Simulation summary

At the a dielectric-dependent hybrid + SOC level, the CaHfO₃/AgNbO₃ interface, coherently strained to (001)-oriented SrTiO₃ (remark: this method failed a lab check: barrier for electrons) shows an E_c(AgNbO₃) - E_c(CaHfO₃) of -3.30 eV.
At the HSE06 + SOC level, the GaAs/InₓAl₁₋ₓP (x = 0.25) interface, coherently strained to (110)-oriented GaAs shows an E_c(In₀.₂₅Al₀.₇₅P) - E_c(GaAs) of 0.006 eV, an E_v(GaAs) - E_v(In₀.₂₅Al₀.₇₅P) of 0.844 eV, a calculated band gap E_g of GaAs of 1.304 eV and a calculated band gap E_g of In₀.₂₅Al₀.₇₅P of 2.154 eV.
According to HSE06 + SOC, Hg0.0625Mg0.9375S/ZnSe0.9375Te0.0625 on GaAs(001) has an E_c(ZnSe₀.₉₃₇₅Te₀.₀₆₂₅) - E_c(Hg₀.₀₆₂₅Mg₀.₉₃₇₅S) of -0.134 eV, an E_v(Hg₀.₀₆₂₅Mg₀.₉₃₇₅S) - E_v(ZnSe₀.₉₃₇₅Te₀.₀₆₂₅) of -1.495 eV, a calculated band gap E_g of Hg₀.₀₆₂₅Mg₀.₉₃₇₅S of 3.809 eV and a calculated band gap E_g of ZnSe₀.₉₃₇₅Te₀.₀₆₂₅ of 2.180 eV.
According to a dielectric-dependent hybrid + SOC, the BaTiO₃/KNbO₃ interface, coherently strained to (001)-oriented KNbO₃ (remark: this method failed a lab check: barrier for electrons) has an E_c(KNbO₃) - E_c(BaTiO₃) of -0.438 eV.
At the HSE06 + SOC level, the AlₓGa₁₋ₓN (x = 0.1875)/AlₓGa₁₋ₓN (x = 0.375) interface, coherently strained to (0001)-oriented Al₀.₁₈₇₅Ga₀.₈₁₂₅N shows an E_c(Al₀.₃₇₅Ga₀.₆₂₅N) - E_c(Al₀.₁₈₇₅Ga₀.₈₁₂₅N) of 0.207 eV, a calculated band gap E_g of Al₀.₁₈₇₅Ga₀.₈₁₂₅N of 3.60 eV and a calculated band gap E_g of Al₀.₃₇₅Ga₀.₆₂₅N of 3.96 eV.
At the HSE06 + SOC level, the Ge/AlP₁₋ₓSbₓ (x = 0.375) interface, coherently strained to (110)-oriented Ge (remark: this method failed a lab check: barrier for electrons) shows an E_c(AlP₀.₆₂₅Sb₀.₃₇₅) - E_c(Ge) of -0.234 eV.
According to HSE06 + SOC, the ZnO/Mg₀.₃₇₅Cd₀.₀₆₂₅Zn₀.₅₆₂₅O interface, coherently strained to (101̄0)-oriented ZnO has an E_c(Mg₀.₃₇₅Cd₀.₀₆₂₅Zn₀.₅₆₂₅O) - E_c(ZnO) of 0.303 eV, a calculated band gap E_g of ZnO of 2.47 eV and a calculated band gap E_g of Mg₀.₃₇₅Cd₀.₀₆₂₅Zn₀.₅₆₂₅O of 3.08 eV.
At the a dielectric-dependent hybrid + SOC level, the β-(AlₓGa₁₋ₓ)₂O₃ (x = 0.25)/β-(AlₓIn₁₋ₓ)₂O₃ (x = 0.75) interface, coherently strained to (010)-oriented β-Ga₂O₃ shows an E_c(β-Al₁.₅In₀.₅O₃) - E_c(β-Al₀.₅Ga₁.₅O₃) of 0.335 eV, a calculated band gap E_g of β-Al₀.₅Ga₁.₅O₃ of 5.44 eV and a calculated band gap E_g of β-Al₁.₅In₀.₅O₃ of 6.08 eV.
At the HSE06 + SOC level, the In₀.₀₆₂₅Al₀.₅Ga₀.₄₃₇₅As/InₓGa₁₋ₓAs (x = 0.125) interface, coherently strained to (001)-oriented InP shows an E_c(In₀.₁₂₅Ga₀.₈₇₅As) - E_c(In₀.₀₆₂₅Al₀.₅Ga₀.₄₃₇₅As) of -0.517 eV, an E_v(In₀.₀₆₂₅Al₀.₅Ga₀.₄₃₇₅As) - E_v(In₀.₁₂₅Ga₀.₈₇₅As) of -0.262 eV, a calculated band gap E_g of In₀.₀₆₂₅Al₀.₅Ga₀.₄₃₇₅As of 1.40 eV and a calculated band gap E_g of In₀.₁₂₅Ga₀.₈₇₅As of 0.616 eV.
According to HSE06 + SOC, the AlAs/AlₓGa₁₋ₓAs (x = 0.0625) interface, coherently strained to (001)-oriented GaAs has an E_c(Al₀.₀₆₂₅Ga₀.₉₃₇₅As) - E_c(AlAs) of -0.048 eV, an E_v(AlAs) - E_v(Al₀.₀₆₂₅Ga₀.₉₃₇₅As) of -0.550 eV, a calculated band gap E_g of AlAs of 1.971 eV and a calculated band gap E_g of Al₀.₀₆₂₅Ga₀.₉₃₇₅As of 1.373 eV.
At the HSE06 + SOC level, Zn0.1875Cd0.8125Se/Hg0.5Mg0.5Se on Zn0.125Cd0.875Se(001) shows an E_c(Hg₀.₅Mg₀.₅Se) - E_c(Zn₀.₁₈₇₅Cd₀.₈₁₂₅Se) of -0.133 eV, an E_v(Zn₀.₁₈₇₅Cd₀.₈₁₂₅Se) - E_v(Hg₀.₅Mg₀.₅Se) of 0.0479 eV, a calculated band gap E_g of Zn₀.₁₈₇₅Cd₀.₈₁₂₅Se of 1.48 eV and a calculated band gap E_g of Hg₀.₅Mg₀.₅Se of 1.39 eV.
At the a dielectric-dependent hybrid + SOC level, KTa0.5Nb0.5O3/SrSnO3 on LaScO3(001) (remark: this method failed a lab check: barrier for electrons) shows an E_c(SrSnO₃) - E_c(KTa₀.₅Nb₀.₅O₃) of 0.450 eV.
At the HSE06 + SOC level, the ZnS₁₋ₓSeₓ (x = 0.5625)/ZnₓCd₁₋ₓS (x = 0.375) interface, coherently strained to (001)-oriented ZnSe shows an E_c(Zn₀.₃₇₅Cd₀.₆₂₅S) - E_c(ZnS₀.₄₃₇₅Se₀.₅₆₂₅) of -0.584 eV, an E_v(ZnS₀.₄₃₇₅Se₀.₅₆₂₅) - E_v(Zn₀.₃₇₅Cd₀.₆₂₅S) of 0.464 eV, a calculated band gap E_g of ZnS₀.₄₃₇₅Se₀.₅₆₂₅ of 2.549 eV and a calculated band gap E_g of Zn₀.₃₇₅Cd₀.₆₂₅S of 2.429 eV.
According to HSE06 + SOC, the Hg₀.₆₈₇₅Mg₀.₃₁₂₅Se₀.₆₈₇₅Te₀.₃₁₂₅/HgₓMg₁₋ₓTe (x = 0.3125) interface, coherently strained to (001)-oriented MgTe has an E_c(Hg₀.₃₁₂₅Mg₀.₆₈₇₅Te) - E_c(Hg₀.₆₈₇₅Mg₀.₃₁₂₅Se₀.₆₈₇₅Te₀.₃₁₂₅) of 1.01 eV, an E_v(Hg₀.₆₈₇₅Mg₀.₃₁₂₅Se₀.₆₈₇₅Te₀.₃₁₂₅) - E_v(Hg₀.₃₁₂₅Mg₀.₆₈₇₅Te) of 0.231 eV, a calculated band gap E_g of Hg₀.₆₈₇₅Mg₀.₃₁₂₅Se₀.₆₈₇₅Te₀.₃₁₂₅ of 0.372 eV and a calculated band gap E_g of Hg₀.₃₁₂₅Mg₀.₆₈₇₅Te of 1.61 eV.
At the HSE06 + SOC level, In0.75Al0.25P0.125Sb0.875/InAs0.625Sb0.375 on InAs0.5Sb0.5(001) (remark: a layer has next to no gap) shows an E_c(InAs₀.₆₂₅Sb₀.₃₇₅) - E_c(In₀.₇₅Al₀.₂₅P₀.₁₂₅Sb₀.₈₇₅) of -0.737 eV, an E_v(In₀.₇₅Al₀.₂₅P₀.₁₂₅Sb₀.₈₇₅) - E_v(InAs₀.₆₂₅Sb₀.₃₇₅) of 0.115 eV, a calculated band gap E_g of In₀.₇₅Al₀.₂₅P₀.₁₂₅Sb₀.₈₇₅ of 0.558 eV and a calculated band gap E_g of InAs₀.₆₂₅Sb₀.₃₇₅ of -0.064 eV.
At the a dielectric-dependent hybrid + SOC level, β-Al0.75Ga1.25O3/β-Al0.5In0.25Ga1.25O3 on β-Al0.75Ga1.25O3(001) shows an E_c(β-Al₀.₅In₀.₂₅Ga₁.₂₅O₃) - E_c(β-Al₀.₇₅Ga₁.₂₅O₃) of -0.512 eV, a calculated band gap E_g of β-Al₀.₇₅Ga₁.₂₅O₃ of 5.937 eV and a calculated band gap E_g of β-Al₀.₅In₀.₂₅Ga₁.₂₅O₃ of 5.264 eV.